DFT results

| crystal | symmetry | theory | size of the La NMR quadrupolar coupling CQ [MHz] | highest NQR transition frequency for La [MHz] | electric field gradient Vzz at Sb [×10²¹ V/m²] | asymmetry parameter η of the Sb EFG tensor | size of the Sb NMR quadrupolar coupling CQ [MHz] | highest NQR transition frequency for Sb [MHz] |
|---|---|---|---|---|---|---|---|---|
| CaLaPd5Sb2 | P4/mmm | DFT-r2SCAN | 19.4 | 4.16 | 21.3 | 0.00 | 279 | 83.8 |